Computed values

HSE06+D3 predicts that monoclinic Ga4 S3 Te1 (space group No. 6) has a volume of 24.5 Å³/atom.